Simulation summary

Formula  Symmetry  Case  Theory  Result
Ba3Cu2AgO6  C2/m  -  MACE-MPA-0 (machine-learned potential)  Voigt–Reuss–Hill shear modulus 46.51 GPa; Young's modulus (Voigt–Reuss–Hill average) 118.4 GPa; highest Γ-point phonon frequency of the simulation cell 423.9 cm-1; mixing energy relative to BaCuO₂ and BaAgO₂ in the P4/mmm structure -12.78 meV per atom; ν_VRH 0.273; longitudinal wave speed c_L in a polycrystal 4.862 km s⁻¹
LaLuW3O12  Cc  -  PET-OMAD-S (machine-learned potential)  Voigt–Reuss–Hill shear modulus 24.02 GPa; Young's modulus (Voigt–Reuss–Hill average) 61.79 GPa; highest Γ-point phonon frequency of the simulation cell 941.2 cm-1; mixing energy relative to La₂W₃O₁₂ and Lu₂W₃O₁₂ in the C2/c structure 8.242 meV per atom; ν_VRH 0.286; longitudinal wave speed c_L in a polycrystal 3.347 km s⁻¹
TiNiPb  F-43m  on the lattice of TiPtPb  r2SCAN  Voigt–Reuss–Hill shear modulus 39.72 GPa; Young's modulus (Voigt–Reuss–Hill average) 97.32 GPa; elastic modulus C11 116.4 GPa; elastic modulus C12 30.31 GPa; elastic modulus C44 37.66 GPa
NaMg₂AlS₄  #121  -  PET-MAD-S 1.6 (machine-learned potential)  Voigt–Reuss–Hill shear modulus 18.43 GPa; Young's modulus (Voigt–Reuss–Hill average) 49.41 GPa; elastic modulus C11 79.26 GPa; elastic modulus C12 40.67 GPa; elastic modulus C13 45.79 GPa; elastic modulus C33 52.27 GPa